First-principles data

Formula & Symmetry & Functional & Mean Bader basin volume (N) [Å³] & Mean Bader basin volume (H) [Å³] & Mean Bader basin volume (Au) [Å³] & Mean Bader basin volume (C) [Å³] & Mean Bader basin volume (Cl) [Å³] \\
\hline
C$_{16}$H$_{13}$AuCl$_4$N$_2$ & Pc & r2SCAN+rVV10 & 13.6 & 6.0 & 19.3 & 10.7 & 31.8 \\